Computed values

* ordered Cd$_{0.875}$Zn$_{0.125}$Te (F$\bar{4}$3m), tellurium on the zinc site: r2SCAN+rVV10 with HSE06 band edges emission linewidth at 300 K for electron capture by the +1 charge state 0.31 eV
* Rb$_{3}$Mn$_{2}$Br$_{4}$Cl$_{3}$ (Immm): HSE06 magnitude of the largest Mn magnetic moment within atomic spheres 4.46 Bohr magnetons